DFT results

compound & space group & functional & result \\
\hline
SnIr2La2 & #71 & r2SCAN & unscreened Drude plasma energy 3.50 eV; minimum principal-axis bare plasma energy ħω_p,min 3.03 eV; energy of the lowest plasmon mode 12.22 eV; percentage of solar radiation absorbed by an opaque slab 47 %; visible transmittance T_vis at a film thickness of 10 nm 28 %; spectral width of the indefinite-permittivity range 0.00 eV \\
Fe4Ni3Pt4 & Immm & r2SCAN + spin-orbit coupling & spin contribution to the magnetization 1.31 T \\